Computed values

hybrid DFT (HSE06) gives MoPt3 (Pm-3m) (+1.5% biaxial strain in the (001) plane) a calculated band gap of 0.00 eV.